According to PET-OMAD-S (machine-learned potential), AuAgTe4 in P2/c has a lowest Γ-point phonon frequency excluding acoustic modes (imaginary reported as negative) of 43.09 cm^-1, an average linear CTE at 300 K of 3.815 ×10⁻⁶ K⁻¹, a Grüneisen parameter at 300 K of 0.236, a C<sub>p</sub> at 300 K of 146.82 J/(mol K) and an entropy at 298.15 K of 284.34 J/(mol K).

At the PET-OMAD-S (machine-learned potential) level, ScVO<sub>4</sub> in Cmcm shows a lowest Γ-point phonon frequency excluding acoustic modes (imaginary reported as negative) of 128.9 cm^-1, an average linear CTE at 300 K of 5.971 ×10⁻⁶ K⁻¹, a Grüneisen parameter at 300 K of 0.599, a C<sub>p</sub> at 300 K of 110.70 J/(mol K) and an entropy at 298.15 K of 108.54 J/(mol K). When ScVO4 (zircon, I41/amd) is measured, the linear thermal expansion coefficient is 12.95 10⁻⁶/K (along c, 293 to 1473 K, high-temperature XRD).

According to r2SCAN, gamma-TiAl in P4/mmm has a lowest Γ-point phonon frequency excluding acoustic modes (imaginary reported as negative) of 278.3 cm^-1, an average linear CTE at 300 K of 8.615 ×10⁻⁶ K⁻¹, a Grüneisen parameter at 300 K of 1.343, a C<sub>p</sub> at 300 K of 45.74 J/(mol K) and an entropy at 298.15 K of 47.12 J/(mol K). As measured, TiAl (δ) has a standard entropy of 52.3 J/(mol K) (298 K). As measured, TiAl (γ, P4/mmm) has a linear thermal expansion coefficient of 11 10⁻⁶/K (polycrystal, 300 K).

At the PET-OMAD-S (machine-learned potential) level, MgIn<sub>2</sub>Se<sub>4</sub> in P-42m shows a lowest Γ-point phonon frequency excluding acoustic modes (imaginary reported as negative) of 55.34 cm^-1, an average linear CTE at 300 K of 9.584 ×10⁻⁶ K⁻¹, a Grüneisen parameter at 300 K of 0.642, a C<sub>p</sub> at 300 K of 166.74 J/(mol K) and an entropy at 298.15 K of 276.08 J/(mol K).

At the PBEsol level, Mg<sub>3</sub>HgS<sub>4</sub> in P-43m shows a lowest Γ-point phonon frequency excluding acoustic modes (imaginary reported as negative) of 53.88 cm^-1, a mean electronic dielectric constant ε<sub>∞</sub> of 5.133, an average linear CTE at 300 K of 3.803 ×10⁻⁶ K⁻¹, a Grüneisen parameter at 300 K of 0.419, a C<sub>p</sub> at 300 K of 178.72 J/(mol K) and an entropy at 298.15 K of 241.68 J/(mol K).

At the PET-OMAD-S (machine-learned potential) level, Ga<sub>2</sub>SbBi in P-4m2 shows a lowest Γ-point phonon frequency excluding acoustic modes (imaginary reported as negative) of 39.50 cm^-1, an average linear CTE at 300 K of 5.628 ×10⁻⁶ K⁻¹, a linear thermal expansion coefficient perpendicular to the c axis at 300 K of 5.295 ×10⁻⁶ K⁻¹, an α<sub>c</sub> at 300 K of 6.295 ×10⁻⁶ K⁻¹, a Grüneisen parameter at 300 K of 0.547 and a C<sub>p</sub> at 300 K of 96.44 J/(mol K).

According to PBEsol, TaMoCuPt in Pmmm has a lowest Γ-point phonon frequency excluding acoustic modes (imaginary reported as negative) of 111.9 cm^-1, an average linear CTE at 300 K of 8.068 ×10⁻⁶ K⁻¹, a Grüneisen parameter at 300 K of 2.153, a C<sub>p</sub> at 300 K of 99.36 J/(mol K) and an entropy at 298.15 K of 145.28 J/(mol K).

According to PBEsol, TiMo<sub>3</sub> in P4/mmm has a lowest Γ-point phonon frequency excluding acoustic modes (imaginary reported as negative) of 187.2 cm^-1, an average linear CTE at 300 K of 6.009 ×10⁻⁶ K⁻¹, a linear thermal expansion coefficient perpendicular to the c axis at 300 K of 6.060 ×10⁻⁶ K⁻¹, an α<sub>c</sub> at 300 K of 5.908 ×10⁻⁶ K⁻¹, a Grüneisen parameter at 300 K of 1.673 and a C<sub>p</sub> at 300 K of 94.92 J/(mol K).

According to PET-OMAD-S (machine-learned potential), MgBe<sub>2</sub>As<sub>2</sub> in P-3m1 has a lowest Γ-point phonon frequency excluding acoustic modes (imaginary reported as negative) of 92.82 cm^-1, an average linear CTE at 300 K of 13.38 ×10⁻⁶ K⁻¹, a linear thermal expansion coefficient perpendicular to the c axis at 300 K of 13.34 ×10⁻⁶ K⁻¹, an α<sub>c</sub> at 300 K of 13.46 ×10⁻⁶ K⁻¹, a Grüneisen parameter at 300 K of 1.379 and a C<sub>p</sub> at 300 K of 108.25 J/(mol K).

According to r2SCAN, CaAg<sub>2</sub>Se<sub>2</sub> in P-3m1 has a lowest Γ-point phonon frequency excluding acoustic modes (imaginary reported as negative) of 66.47 cm^-1, an average linear CTE at 300 K of 19.27 ×10⁻⁶ K⁻¹, a linear thermal expansion coefficient perpendicular to the c axis at 300 K of 21.58 ×10⁻⁶ K⁻¹, an α<sub>c</sub> at 300 K of 14.63 ×10⁻⁶ K⁻¹, a Grüneisen parameter at 300 K of 1.900 and a C<sub>p</sub> at 300 K of 125.20 J/(mol K).

At the PBEsol level, AuAs in Cmcm shows a lowest Γ-point phonon frequency excluding acoustic modes (imaginary reported as negative) of 61.68 cm^-1, an average linear CTE at 300 K of 14.08 ×10⁻⁶ K⁻¹, a Grüneisen parameter at 300 K of 1.855, a C<sub>p</sub> at 300 K of 50.04 J/(mol K) and an entropy at 298.15 K of 86.68 J/(mol K).

At the PBEsol level, CaPtBN in P4/nmm shows a lowest Γ-point phonon frequency excluding acoustic modes (imaginary reported as negative) of 108.8 cm^-1, an average linear CTE at 300 K of 9.449 ×10⁻⁶ K⁻¹, a Grüneisen parameter at 300 K of 1.718, a C<sub>p</sub> at 300 K of 81.92 J/(mol K) and an entropy at 298.15 K of 94.80 J/(mol K).

According to PBEsol, VAl<sub>5</sub> in P6<sub>3</sub>22 has a lowest Γ-point phonon frequency excluding acoustic modes (imaginary reported as negative) of 149.5 cm^-1, an average linear CTE at 300 K of 12.43 ×10⁻⁶ K⁻¹, a Grüneisen parameter at 300 K of 1.653, a C<sub>p</sub> at 300 K of 137.04 J/(mol K) and an entropy at 298.15 K of 141.30 J/(mol K).

At the PET-OMAD-S (machine-learned potential) level, Ba2TiTaO6 in P4/mmm shows a lowest Γ-point phonon frequency excluding acoustic modes (imaginary reported as negative) of 100.5 cm^-1, an average linear CTE at 300 K of 7.531 ×10⁻⁶ K⁻¹, a Grüneisen parameter at 300 K of 1.509, a C<sub>p</sub> at 300 K of 206.9 J/(mol K) and an entropy at 298.15 K of 223.4 J/(mol K).

According to PBEsol, Ta<sub>2</sub>O<sub>5</sub> in Cmmm (P = 1.5 GPa) has a lowest Γ-point phonon frequency excluding acoustic modes (imaginary reported as negative) of 14.92 cm^-1, an average linear CTE at 300 K of -1.551 ×10⁻⁶ K⁻¹, a Grüneisen parameter at 300 K of -0.477, a C<sub>p</sub> at 300 K of 133.21 J/(mol K) and an entropy at 298.15 K of 143.22 J/(mol K). Experimentally, Ta2O5 (phase not stated) at ambient pressure has a linear thermal expansion coefficient of 0.8 10⁻⁶/K (273 to 673 K, read from graph) and a heat capacity of 135.1 J/(mol K) (298 K). Experimentally, Ta2O5 (β) at ambient pressure has a standard entropy of 143.1 J/(mol K) (298 K).

At the PET-OMAD-S (machine-learned potential) level, Pt2CdGa in P4/mmm shows a lowest Γ-point phonon frequency excluding acoustic modes (imaginary reported as negative) of 60.88 cm^-1, an average linear CTE at 300 K of 13.24 ×10⁻⁶ K⁻¹, a Grüneisen parameter at 300 K of 2.502, a C<sub>p</sub> at 300 K of 99.52 J/(mol K) and an entropy at 298.15 K of 165.92 J/(mol K).